First-principles data

We ran PBEsol+DMFT on Hf2Co (I4/mcm) and found that its electronic specific-heat coefficient γ is 8.478 mJ/(mol K²).
When NiPSiO (Pmc21, No. 26) is calculated with PBEsol+DMFT, the electronic specific-heat coefficient γ is 11.540 mJ/(mol K²).
We ran PBEsol+DMFT on ordered NiSi0.5Ge0.5 (P21, No. 4) and found that its electronic specific-heat coefficient γ is 1.348 mJ/(mol K²).
We ran PBEsol+DMFT on Mn6SiGeC2 (I-42m, No. 121) ((001) biaxial strain, ε = +1%) and found that its electronic specific-heat coefficient γ is 211.2 mJ/(mol K²).
When TaRhPt (P63/mmc, No. 194) is calculated with PBEsol+DMFT, the electronic specific-heat coefficient γ is 4.860 mJ/(mol K²).
We ran PBEsol+DMFT on MnCo6 (C2/m, No. 12) and found that its electronic specific-heat coefficient γ is 63.224 mJ/(mol K²).
We ran PBEsol+DMFT on Ir3TiAl4 (P2/m, No. 10) (with the lattice vectors of Ir3CuAl4) and found that its electronic specific-heat coefficient γ is 7.432 mJ/(mol K²).
We ran PBEsol+DMFT on Co2Ga2Ge (P-3m1, No. 164) ((0001) biaxial strain, ε = -2%) and found that its electronic specific-heat coefficient γ is 8.800 mJ/(mol K²).
When Co4Si (I4/m, No. 87) is calculated with PBEsol+DMFT, the electronic specific-heat coefficient γ is 35.550 mJ/(mol K²).
When W2Nb (Cmcm, No. 63) is calculated with PBEsol+DMFT, the electronic specific-heat coefficient γ is 2.985 mJ/(mol K²).
When a (10-10)-oriented surface of Zr6VGa2 (P-62m, No. 189) (t_film = 6.5 Å) is calculated with PBEsol+DMFT, the electronic specific-heat coefficient γ is 32.670 mJ/(mol K²).
When Co3Ru2Cu2 (C2/m, No. 12) is calculated with PBEsol+DMFT, the electronic specific-heat coefficient γ is 49.462 mJ/(mol K²).
We ran PBEsol+DMFT on Ni2TaAl3 (Cmmm) and found that its electronic specific-heat coefficient γ is 8.478 mJ/(mol K²).
We ran PBEsol+DMFT on niobium diselenide (NbSe2) (C2/m, No. 12) and found that its electronic specific-heat coefficient γ is 4.743 mJ/(mol K²). Measurements on NbSe2 (2H, P63/mmc) find a Sommerfeld coefficient of 18.51 mJ/(mol K²).
When VSn2S6 (R-3, No. 148) (with the lattice vectors of NbSn2S6) is calculated with PBEsol+DMFT, the electronic specific-heat coefficient γ is 13.536 mJ/(mol K²).
When TaRuNi4 (F-43m, No. 216) is calculated with PBEsol+DMFT, the electronic specific-heat coefficient γ is 52.308 mJ/(mol K²).
We ran PBEsol+DMFT on B2 NiGa and found that its electronic specific-heat coefficient γ is 2.144 mJ/(mol K²).
We ran PBEsol+DMFT on Fe2CoAlC (P4/mmm, No. 123) (at a pressure of 1.5 GPa) and found that its electronic specific-heat coefficient γ is 28.690 mJ/(mol K²).
When NbW (P4/mmm, No. 123) is calculated with PBEsol+DMFT, the electronic specific-heat coefficient γ is 2.926 mJ/(mol K²).
When a (110)-oriented surface of Sc3Co2Pd (P4/mmm, No. 123) (t_film = 4.4 Å) is calculated with PBEsol+DMFT, the electronic specific-heat coefficient γ is 18.492 mJ/(mol K²).
When NbAu2 (P6/mmm) is calculated with PBEsol+DMFT, the electronic specific-heat coefficient γ is 2.388 mJ/(mol K²).
When RuAl3 (Cmcm, No. 63) (with the lattice vectors of NiAl3) is calculated with PBEsol+DMFT, the electronic specific-heat coefficient γ is 3.648 mJ/(mol K²).
We ran PBEsol+DMFT on TaNb6WC4 (P3m1, No. 156) and found that its electronic specific-heat coefficient γ is 7.97 mJ/(mol K²).
We ran PBEsol+DMFT on NaRuO3 (P21/m, No. 11) and found that its electronic specific-heat coefficient γ is 17.380 mJ/(mol K²).
We ran PBEsol+DMFT on Ti2MnAu2CoAl2 (P-4m2, No. 115) and found that its electronic specific-heat coefficient γ is 15.768 mJ/(mol K²).
When LaNiGe3 (I4mm) is calculated with PBEsol+DMFT, the electronic specific-heat coefficient γ is 2.805 mJ/(mol K²).
We ran PBEsol+DMFT on rutile VO2 (P42/mnm) and found that its electronic specific-heat coefficient γ is 17.943 mJ/(mol K²).
We ran PBEsol+DMFT on VTiCN (R3m, No. 160) and found that its electronic specific-heat coefficient γ is 4.892 mJ/(mol K²).
When Hf4Fe4Cu2Rh2AlIn3 (Fmm2, No. 42) is calculated with PBEsol+DMFT, the electronic specific-heat coefficient γ is 39.26 mJ/(mol K²).
When RuBi2 (Pnnm, No. 58) is calculated with PBEsol+DMFT, the electronic specific-heat coefficient γ is 1.992 mJ/(mol K²).
We ran PBEsol+DMFT on SnV2S6 (C2/m, No. 12) and found that its electronic specific-heat coefficient γ is 34.704 mJ/(mol K²).
We ran PBEsol+DMFT on La2Pd2O3N (Fmmm, No. 69) (with the lattice vectors of La2Ni2O3N) and found that its electronic specific-heat coefficient γ is 3.824 mJ/(mol K²).